formula & space group & case & theory & result \\
\hline
Co₅V₂O₈(OH)₄ & C2/m & - & r²SCAN+U & mean Bader basin volume (Co) 9.0 Å³; mean Bader basin volume (V) 7.5 Å³; mean Bader basin volume (O) 13.1 Å³; mean Bader basin volume (H) 2.0 Å³ \\
BaZrTeO6 & P-31c & at 300 K & DFT-r2SCAN & frequency below which heat is carried (50%) 59 cm-1; frequency below which heat is carried (90%) 224 cm-1 \\